Simulation summary

We ran DFT-r2SCAN on AlGaY [C2/m, no. 12] and found that its worst-axis ρ0λ is 22.7 ×10⁻¹⁶ Ω m².
We ran DFT-r2SCAN on AuGa₄Ni [P4/mmm, no. 123] and found that its worst-axis ρ0λ is 13.7 ×10⁻¹⁶ Ω m².